DFT results

| compound | space group | system | theory | remark | surface energy [J/m²] |
|---|---|---|---|---|---|
| SnGa2Se4(011) | Cccm, #66 | terminated by 2 Se, with Ga beneath | r²SCAN+rVV10 | - | 0.28 |
| Mg(NH3)2Cl2 | Imma | (112) surface | r²SCAN+rVV10 | - | 0.26 |
| NiCd3 | P42/mnm | (101) surface, no spin | r2SCAN | - | 0.91 |
| Mo3Ta(114) | P4/mmm, #123 | - | r2SCAN | - | 3.22 |
| Hf2Pt2InSb | I-42d | (001) surface, ending in half a plane of Pt over Hf2InSb | r2SCAN | - | 1.95 |
| Ti3AuH3 | Pm-3n | (211) surface, ending in TiH over TiAuH | r2SCAN | - | 1.72 |
| BeTaB(101) | I41md, #109 | - | r2SCAN | - | 3.81 |
| InAlS3 | P61 | (10-11) surface | r2SCAN | - | 0.56 |
| AgRhS2 | R3m | (10-17) surface | r2SCAN | - | 0.70 |
| Sc2Cd2Ba3As2O5(101) | I4/mmm, #139 | - | r2SCAN | - | 0.85 |
| SnHf7O(10-10) | P3m1, #156 | - | r2SCAN | - | 1.78 |
| NbNaO2(0001) | P63/mmc, #194 | - | r2SCAN | may be polar | 1.92 |
| Ti10Si7(10-10) | P-31m, #162 | terminated by 2 Si, with 2 Ti beneath | r2SCAN | - | 2.16 |
| Hf2MgC(11-20) | R3m, #160 | 4.9 Å film | BEEF-vdW | doubtful: it includes the strain energy of another functional's geometry | 2.05 |
| PdMg2Sr(001) | Cmcm, #63 | Mg-terminated, with SrPd beneath | r2SCAN | - | 0.75 |
| B2 GaRh(210) | - | - | r2SCAN | - | 1.52 |